IrSn2/GaN (0001) metal-semiconductor junction
functional: r2SCAN with HSE06 band edges
remark: this method failed its lab check
Schottky barrier height for electrons: 0.72 eV
Schottky barrier height for holes: 2.43 eV

Ti3Al (0001) (P63/mmc)/ScAlN2 (100) (Pmc21) [wurtzite (11-20)] Schottky contact
functional: r2SCAN+rVV10 with HSE06 band edges
remark: this method failed a lab check: a barrier's change between two metals on one substrate
Schottky barrier height for electrons: 1.31 eV
Schottky barrier height for holes: 2.90 eV